First-principles data

With DFT (r2SCAN), we obtain for tetragonal Cd₃S₄Zn [I4̄2m] a volume of the conventional unit cell of 380.5 Å³ and a number of formula units Z of 2.